Computed values

1. marcasite RuP2: r2SCAN meta-GGA mean Bader effective charge Q_B of Ru 0.18 e, mean Bader effective charge Q_B of P -0.09 e
2. tetragonal Mn2 Ni1 Zn1 [P4mm]: r2SCAN meta-GGA mean Bader effective charge Q_B of Mn 0.31 e, mean Bader effective charge Q_B of Ni -0.50 e, mean Bader effective charge Q_B of Zn -0.13 e
3. cubic Cl6 Cs2 Na1 U1 [Fm-3m]: r2SCAN+U mean Bader effective charge Q_B of Cs 0.90 e, mean Bader effective charge Q_B of Na 0.88 e, mean Bader effective charge Q_B of U 2.11 e, mean Bader effective charge Q_B of Cl -0.80 e
4. orthorhombic Ga1 In2 Rh3 [Cmmm]: r2SCAN meta-GGA mean Bader effective charge Q_B of Rh -0.67 e, mean Bader effective charge Q_B of In 0.69 e, mean Bader effective charge Q_B of Ga 0.62 e
5. tetragonal Ca4 Ge1 P4 [P4_2/nmc]: r2SCAN meta-GGA mean Bader effective charge Q_B of Ca 1.45 e, mean Bader effective charge Q_B of Ge 0.50 e, mean Bader effective charge Q_B of P -1.58 e
6. tetragonal Mo2 Ta1 W1 [P4/mmm]: r2SCAN meta-GGA mean Bader effective charge Q_B of Ta 0.61 e, mean Bader effective charge Q_B of W -0.10 e, mean Bader effective charge Q_B of Mo -0.26 e
7. orthorhombic Cl5 H1 K2 Sn1 [Cmc2_1]: r2SCAN+rVV10 mean Bader effective charge Q_B of K 0.86 e, mean Bader effective charge Q_B of Sn 1.33 e, mean Bader effective charge Q_B of H 0.38 e, mean Bader effective charge Q_B of Cl -0.69 e
8. monoclinic Li1 O12 P4 Y1 [C2/c]: r2SCAN meta-GGA mean Bader effective charge Q_B of Li 0.91 e, mean Bader effective charge Q_B of Y 2.41 e, mean Bader effective charge Q_B of P 3.89 e, mean Bader effective charge Q_B of O -1.57 e
9. La3MgBi5 [P63/mcm]: r2SCAN+rVV10 mean Bader effective charge Q_B of La 1.42 e, mean Bader effective charge Q_B of Mg 1.56 e, mean Bader effective charge Q_B of Bi -1.16 e
10. monoclinic Al2 Mg5 Zn12 [C2/m]: r2SCAN meta-GGA mean Bader effective charge Q_B of Mg 1.52 e, mean Bader effective charge Q_B of Zn -0.78 e, mean Bader effective charge Q_B of Al 0.86 e
11. MgCO3·3H2O [P21/c]: r2SCAN+rVV10 mean Bader effective charge Q_B of Mg 1.78 e, mean Bader effective charge Q_B of H 0.64 e, mean Bader effective charge Q_B of C 2.38 e, mean Bader effective charge Q_B of O -1.33 e
12. Nb2WFe [P4/mmm]: r2SCAN meta-GGA mean Bader effective charge Q_B of Nb 0.71 e, mean Bader effective charge Q_B of W -0.75 e, mean Bader effective charge Q_B of Fe -0.67 e
13. LiYCdCl6 [P-31c]: r2SCAN+rVV10 mean Bader effective charge Q_B of Li 0.93 e, mean Bader effective charge Q_B of Y 2.19 e, mean Bader effective charge Q_B of Cd 1.22 e, mean Bader effective charge Q_B of Cl -0.72 e
14. orthorhombic Mn1 Pd2 Si1 [Cmcm]: r2SCAN meta-GGA mean Bader effective charge Q_B of Pd -0.73 e, mean Bader effective charge Q_B of Mn 0.90 e, mean Bader effective charge Q_B of Si 0.56 e
15. monoclinic Co2 Ga3 Y2 [C2/m]: r2SCAN meta-GGA mean Bader effective charge Q_B of Y 1.57 e, mean Bader effective charge Q_B of Co -0.90 e, mean Bader effective charge Q_B of Ga -0.45 e
16. monoclinic Cl6 Li3 V1 [C2]: r2SCAN+U mean Bader effective charge Q_B of Li 0.91 e, mean Bader effective charge Q_B of V 1.79 e, mean Bader effective charge Q_B of Cl -0.76 e